| compound | space group | method | result |
|---|---|---|---|
| Ni5Al7 | Amm2 | DFT-PBEsol | cell volume V (24 atoms) 307.1 Å³ |
| Ba26ScO26N | I4mm | r2SCAN0 | unit cell volume (Z = 2) 2237 Å³ |
| θ-Al2O3 | - | PET-OMAD-S (machine-learned potential) | unit cell volume 188.7 Å³; number of atoms in the cell 20 |
| K3Nb2AsSe11 | Cc | DFT-PBEsol | unit cell volume 1847 Å³; number of atoms in the cell 68 |